r2SCAN+rVV10 predicts that interstitial Br in Sc5SbTe5 (C2/m) has an E$_{bind}$ (single Br interstitial) of -0.14 eV, a relaxation volume of one Br interstitial of 20.6 Å³ and a net cell magnetic moment change ΔM for one added Br atom of 0.00 μB.